{"compound": "barium antimonide (Ba2Sb)", "space_group": "Fm-3m", "method": "r²SCAN", "unit cell volume (12 atoms) [Å³]": 561.7}
{"compound": "In3Te2Se", "space_group": "I4/mmm", "method": "r2SCAN+rVV10", "unit cell volume [Å³]": 337.2, "number of formula units Z": 2}
{"compound": "Hg3Zn5S7Se", "space_group": "P3m1", "method": "r²SCAN", "unit cell volume [Å³]": 356.3, "number of formula units Z": 1}
{"compound": "aluminum antimonide (AlSb)", "space_group": "F-43m", "method": "HSEsol", "unit cell volume [Å³]": 230.5, "number of formula units Z": 4}
{"compound": "magnesium cadmium nitride (Mg2CdN2)", "space_group": "I4/mmm", "method": "HSE06", "unit cell volume [Å³]": 129.1, "number of formula units Z": 2, "volume per atom [Å³]": 12.91}
{"compound": "Al7N2P5", "space_group": "R3m", "method": "GFN1-xTB (tight binding)", "unit cell volume (hexagonal axes) [Å³]": 800.8, "number of atoms in the cell": 42, "volume per atom [Å³]": 19.07}
{"compound": "Hf2Zr2Ga3 intermetallic", "space_group": "P6/mmm", "method": "r²SCAN", "unit cell volume (Z = 1) [Å³]": 131.2}
{"compound": "lithium niobium bismuth oxide (Li2NbBiO6)", "space_group": "R-3", "method": "SevenNet-0 (machine-learned potential)", "unit cell volume (hexagonal axes) [Å³]": 352.6, "number of atoms in the cell": 30}
{"compound": "NiPt intermetallic", "space_group": "R-3m", "method": "MACE-MPA-0 (machine-learned potential)", "unit cell volume (hexagonal axes) [Å³]": 81.60, "number of atoms in the cell": 6}
{"compound": "Cs2SiF6", "space_group": "Fm-3m", "method": "PBE", "unit cell volume [Å³]": 744.7, "number of atoms in the cell": 36}
{"compound": "BiMn2Se4", "space_group": "Cmcm", "method": "r²SCAN", "unit cell volume (Z = 4) [Å³]": 633.1, "volume per atom [Å³]": 22.61}
{"compound": "Ag2ZnGeSe2Te2", "space_group": "C2", "method": "r²SCAN", "unit cell volume [Å³]": 441.2, "number of formula units Z": 2}
{"compound": "platinum silicide (Pt2Si3)", "space_group": "P63/mmc", "method": "MACE-MPA-0 (machine-learned potential)", "unit cell volume [Å³]": 160.4, "number of atoms in the cell": 10, "volume per atom [Å³]": 16.04}
{"compound": "NbPd2 intermetallic", "space_group": "Immm", "method": "PBEsol", "unit cell volume (6 atoms) [Å³]": 91.40}
{"compound": "sodium magnesium lanthanum antimonide (NaMg4LaSb4)", "space_group": "P2/m", "method": "BLYP+D3", "unit cell volume (10 atoms) [Å³]": 288.5, "volume per atom [Å³]": 28.85}
{"compound": "thallium copper tantalum sulfide (Tl3Cu3Ta2S8)", "space_group": "C2", "method": "r²SCAN", "unit cell volume (Z = 2) [Å³]": 802.6, "volume per atom [Å³]": 25.08}
{"compound": "strontium cadmium antimonide (Sr2CdSb2)", "space_group": "Cmc21", "method": "HSE06", "unit cell volume [Å³]": 681.9, "number of formula units Z": 4}
{"compound": "K2SrRu2O7", "space_group": "I4/mmm", "method": "r²SCAN", "unit cell volume (Z = 2) [Å³]": 322.3}
{"compound": "GeSiO4", "space_group": "P21", "method": "PET-MAD-S 1.6 (machine-learned potential)", "unit cell volume [Å³]": 184.2, "number of atoms in the cell": 12}
{"compound": "TaMo", "space_group": "Cmmm", "method": "PET-OMAD-S (machine-learned potential)", "unit cell volume (Z = 2) [Å³]": 65.45, "volume per atom [Å³]": 16.36}
{"compound": "Bi3O4I", "space_group": "P2/c", "method": "r2SCAN+rVV10", "unit cell volume (Z = 2) [Å³]": 327.5}
{"compound": "La3Ag2NiGa2Sn", "space_group": "Ima2", "method": "r²SCAN", "unit cell volume [Å³]": 837.0, "number of atoms in the cell": 36, "volume per atom [Å³]": 23.25}
{"compound": "vanadium zinc germanide (VZn2Ge)", "space_group": "P4/mmm", "method": "SevenNet-l3i5 (machine-learned potential)", "remark": "doubtful: it relaxed to a cell whose proportions differ from the given one's by over 8%", "unit cell volume (4 atoms) [Å³]": 58.21}
{"compound": "BiSb3Te6", "space_group": "Cm", "method": "r2SCAN+rVV10", "unit cell volume [Å³]": 668.6, "number of atoms in the cell": 20}
{"compound": "CoInSn4 intermetallic", "space_group": "P4/mmm", "method": "PET-OMat-S (machine-learned potential)", "unit cell volume [Å³]": 153.4, "number of atoms in the cell": 6}
{"compound": "C14H4S12", "space_group": "P-1", "method": "rVV10", "unit cell volume (30 atoms) [Å³]": 454.8}
{"compound": "Sr2GeO4", "space_group": "Pna21", "method": "HSE06", "unit cell volume [Å³]": 839.4, "number of formula units Z": 8, "volume per atom [Å³]": 14.99}
{"compound": "Ni7RhPt2 intermetallic", "space_group": "P-1", "method": "r²SCAN", "unit cell volume [Å³]": 120.9, "number of formula units Z": 1}
{"compound": "TaRhCo2", "space_group": "P4/mmm", "method": "PBEsol", "unit cell volume [Å³]": 50.00, "number of atoms in the cell": 4}
{"compound": "K4Ge(P2S6)2", "space_group": "C2/c", "method": "vdW-DF3-opt2", "unit cell volume (Z = 4) [Å³]": 2091}
{"compound": "CaCuCmO3Cl", "space_group": "P4/nmm", "method": "r²SCAN", "unit cell volume [Å³]": 205.9, "number of atoms in the cell": 14, "volume per atom [Å³]": 14.71}
{"compound": "SrMnGe3O9", "space_group": "P-6c2", "method": "PBE+U", "unit cell volume (28 atoms) [Å³]": 399.6}